First-principles data

Compound & Symmetry & Case & Functional & Coefficient of the T-linear term in the electronic heat capacity [mJ/(mol K²)] & experiment \\
\hline
hexagonal Ni$_{2}$In$_{2}$Te & P-6m2 & - & PBEsol+DMFT & 11.985 & - \\
tetragonal Ni$_{5}$MgBaP$_{2}$ & P4/mmm & - & PBEsol+DMFT & 19.026 & - \\
monoclinic AlCu$_{4}$PtCo & Pm & - & PBEsol+DMFT & 32.214 & - \\
tetragonal Cu$_{2}$LuO$_{4}$ & I4$_{1}$/a & under uniaxial strain of -1% in the [001] direction & PBEsol+DMFT & 21.707 & - \\
orthorhombic NiSbSe & Pmn2$_{1}$ & - & PBEsol+DMFT & 5.976 & - \\
monoclinic Ni$_{2}$Co$_{2}$Ru & C2/m & - & PBEsol+DMFT & 52.45 & - \\
orthorhombic Cr$_{2}$V$_{2}$NbTa & Imm2 & SL with (m, n) = (1, 1) & PBEsol+DMFT & 8.190 & - \\
rhombohedral Pd$_{3}$Se$_{2}$ & R32 & - & PBEsol+DMFT & 4.565 & - \\
tetragonal Au$_{3}$TiMg$_{2}$ & P4/mmm & - & PBEsol+DMFT & 18.402 & - \\
CsCl-type AlCo & - & - & PBEsol+DMFT & 2.090 & - \\
orthorhombic Fe$_{3}$Ti$_{2}$TaAs$_{3}$ & Amm2 & - & PBEsol+DMFT & 26.253 & - \\
CaPd2GeSi & P4/nmm & - & PBEsol+DMFT & 5.205 & - \\
(100)-oriented tetragonal Ga$_{2}$PtRhCa surface & P4/nmm & thickness t = 4.2 Å & PBEsol+DMFT & 8.205 & - \\
(110)-oriented tetragonal CuRh$_{2}$Mg$_{3}$ surface & P4/mmm & thickness t = 8.9 Å & PBEsol+DMFT & 8.748 & - \\
rhombohedral Fe$_{6}$Co & R-3m & - & PBEsol+DMFT & 51.457 & - \\
orthorhombic FeVTa$_{6}$ & Pmmm & - & PBEsol+DMFT & 22.544 & - \\
(101)-oriented tetragonal Co$_{4}$Ir surface & I4/m & thickness t = 8.9 Å & PBEsol+DMFT & 89.10 & - \\
trigonal Ni$_{2}$LuCaAs$_{2}$ & P-3m1 & - & PBEsol+DMFT & 4.974 & - \\
orthorhombic MoW$_{2}$Si & Ama2 & - & PBEsol+DMFT & 4.360 & - \\
orthorhombic SnTaV$_{2}$ & Cmcm & -2.25% isotropic strain within the (001) plane & PBEsol+DMFT & 13.092 & - \\
orthorhombic Cu$_{2}$V & Immm & - & PBEsol+DMFT & 9.069 & - \\
cubic VCsAs$_{2}$ & Fd-3m & - & PBEsol+DMFT & 5.108 & - \\
cubic AuAgV$_{6}$ & Pm-3 & - & PBEsol+DMFT & 75.224 & - \\
(10-10)-oriented trigonal Ga$_{2}$Ni$_{2}$ScLa surface & P-3m1 & thickness t = 3.7 Å & PBEsol+DMFT & 10.674 & - \\
rhombohedral GaNb$_{2}$C & R3m & - & PBEsol+DMFT & 4.448 & - \\
V3S2Se4 & P-3m1 & on the lattice of Sn3S2Se4 & PBEsol+DMFT & 197.46 & - \\
monoclinic VHfS$_{2}$Se$_{2}$ & C2/m & - & PBEsol+DMFT & 28.470 & - \\
cubic Co$_{16}$Ru$_{4}$ZrHf$_{3}$ & P-43m & - & PBEsol+DMFT & 324.2 & - \\
trigonal VHfSe$_{3}$Te & P3m1 & - & PBEsol+DMFT & 35.298 & - \\
orthorhombic CuPt$_{2}$Rh & Pmmm & - & PBEsol+DMFT & 13.408 & - \\
hexagonal FeB & P-6m2 & +1.5% isotropic strain within the (11-20) plane & PBEsol+DMFT & 2.812 & unstrained FeB (Pnma): Sommerfeld coefficient 10.33 mJ/(mol K²) \\
TiIn & - & (001) film, about 10 Å thick ({10-10} on the underlying hexagonal axes), with Au for the outermost In & PBEsol+DMFT & 13.788 & - \\